- trigonal Sn$_{2}$Mg$_{2}$SSe$_{3}$ (P3m1): GLLB-SC theoretical minimum direct energy gap 2.251 eV
- tetragonal HfGe$_{2}$SiO$_{8}$ (I$\bar{4}$m2): GGA-PBEsol theoretical minimum direct energy gap 1.844 eV
- antifluorite dimagnesium germanide (Fm$\bar{3}$m): HSE theoretical minimum direct energy gap 1.737 eV [experimental value: smallest direct gap 1.64 eV]
- tetragonal ordered Ge$_{0.2}$Si$_{0.8}$C (I$\bar{4}$m2): GFN1-xTB (tight binding) theoretical minimum direct energy gap 2.286 eV